Crystal & Space group & System & Method & Remark & Result \\
\hline
Ga$_3$AlP$_4$ & P$\bar{4}$3m, cubic & $\mathrm{C_{P}}$ & hybrid DFT (HSE06) & - & E(0/-1) - E$_{VBM}$ 0.08 eV; E$_{CBM}$ - E(0/-1) 2.22 eV \\
red zinc diphosphide & - & $\mathrm{V_{P}}$, 8b position, fractional coordinates 0.01, 0.02, 0.37 & r2SCAN with HSE06 band edges & - & E(+1/0) - E$_{VBM}$ 0.76 eV; E$_{CBM}$ - E(+1/0) 1.38 eV; E(0/-1) - E$_{VBM}$ 1.37 eV; E$_{CBM}$ - E(0/-1) 0.78 eV \\
rhombohedral perovskite lanthanum aluminum oxide & - & $\mathrm{V_{Al}}$ & hybrid DFT (HSE06) & - & E(+3/+1) - E$_{VBM}$ 0.61 eV; E$_{CBM}$ - E(+3/+1) 4.82 eV; E(+1/-3) - E$_{VBM}$ 1.14 eV; E$_{CBM}$ - E(+1/-3) 4.30 eV \\
tetragonal germanium oxide & - & $\mathrm{C_{O}}$ & DD-RSH-CAM & further charges may be stable & E(0/-1) - E$_{VBM}$ 3.18 eV; E$_{CBM}$ - E(0/-1) 1.96 eV \\
Bi2Se2S & R3m & N on S's site & r2SCAN+rVV10 with HSE06 band edges & - & E(+3/-1) - E$_{VBM}$ 0.33 eV; E$_{CBM}$ - E(+3/-1) 0.78 eV \\
As2Se2S & C2/m & Sm substitutional on As, crystallographic site 4i, (x, y, z) = (0.29, 0, 0.87) & r2SCAN+rVV10 with HSE06 band edges & further charges may be stable; 4f levels left out & E(0/-2) - E$_{VBM}$ 0.81 eV; E$_{CBM}$ - E(0/-2) 0.30 eV \\
dicalcium hexaborate & P2$_1$/c, monoclinic & $\mathrm{C_{O}}$, 4e site (0.11, 0.64, 0.03) & r2SCAN with HSE06 band edges & further charges may be stable & E(+2/+1) - E$_{VBM}$ 2.37 eV; E$_{CBM}$ - E(+2/+1) 5.15 eV; E(+1/0) - E$_{VBM}$ 2.55 eV; E$_{CBM}$ - E(+1/0) 4.97 eV; E(0/-1) - E$_{VBM}$ 3.56 eV; E$_{CBM}$ - E(0/-1) 3.96 eV \\
bismuth scandium oxide & C2/c, monoclinic & $\mathrm{N_{O}}$, 8f (0.16, 0.46, 0.37) & r2SCAN with HSE06 band edges & - & E(0/-1) - E$_{VBM}$ 1.39 eV; E$_{CBM}$ - E(0/-1) 2.50 eV \\
α-Al2O3 & R-3c & Ca on Al's site next to Ti on Al's site & DFT (r2SCAN) & - & E(+2/+1) - E$_{VBM}$ -0.30 eV; E(+1/0) - E$_{VBM}$ 0.08 eV; E(0/-1) - E$_{VBM}$ 4.16 eV; E(-1/-2) - E$_{VBM}$ 6.01 eV \\
LiHo$_3$Ge$_2$O$_8$F$_2$ & C2/c, monoclinic & $\mathrm{Zr_{Ho}}$, 8f (0.12, 0.29, 0.15) & hybrid DFT (HSE06) & 4f levels left out & E(+1/-1) - E$_{VBM}$ 4.85 eV; E$_{CBM}$ - E(+1/-1) 1.33 eV \\
4H-carborundum & P6$_3$mc, hexagonal & ($\mathrm{Si_{C}}$ + $\mathrm{Al_{Si}}$) complex & DFT (r2SCAN) & Al_Si–Si_C(+5) may not be converged; Al_Si–Si_C(+4) may not be converged & E(+5/+4) - E$_{VBM}$ -0.32 eV \\
LaInS$_3$ & Pnma, orthorhombic & $\mathrm{V_{S}}$, Wyckoff 4c, x = 0.35, y = 0.25, z = 0.51 & hybrid DFT (HSE06) & further charges may be stable & E(+2/0) - E$_{VBM}$ 1.47 eV; E$_{CBM}$ - E(+2/0) 0.32 eV \\
sodalite-type Mg$_4$P$_6$N$_{12}$S & - & $\mathrm{S_{i}}$ & r2SCAN with HSE06 band edges & - & E(+1/0) - E$_{VBM}$ 1.05 eV; E$_{CBM}$ - E(+1/0) 5.30 eV; E(0/-1) - E$_{VBM}$ 4.42 eV; E$_{CBM}$ - E(0/-1) 1.94 eV; E(-1/-2) - E$_{VBM}$ 4.85 eV; E$_{CBM}$ - E(-1/-2) 1.50 eV \\
Bi$_4$V$_2$O$_{11}$ & Cm, monoclinic & $\mathrm{Vac_{O}}$, 2a position with (x, y, z) = (0.92, 0, 0.75) & r2SCAN with HSE06 band edges & further charges may be stable; The perfect crystal gains by a distortion that a defect or a carrier set off in another calculation, so it is probably unstable at 0 K, and these numbers are for the undistorted form & E(+2/+1) - E$_{VBM}$ 2.14 eV; E$_{CBM}$ - E(+2/+1) 1.56 eV \\
Cd$_2$SnSiP$_4$ & I$\bar{4}$, tetragonal & $\mathrm{C_{P}}$ & hybrid DFT (HSE06) & further charges may be stable & E(+3/0) - E$_{VBM}$ 0.02 eV; E$_{CBM}$ - E(+3/0) 1.94 eV; E(0/-1) - E$_{VBM}$ 0.20 eV; E$_{CBM}$ - E(0/-1) 1.75 eV \\
orthorhombic perovskite praseodymium indate & - & $\mathrm{Pr_{i}}$ & hybrid DFT (HSE06) & further charges may be stable; 4f levels left out & E(+2/+1) - E$_{VBM}$ 2.94 eV; E$_{CBM}$ - E(+2/+1) 1.26 eV; E(+1/0) - E$_{VBM}$ 4.19 eV; E$_{CBM}$ - E(+1/0) 0.01 eV \\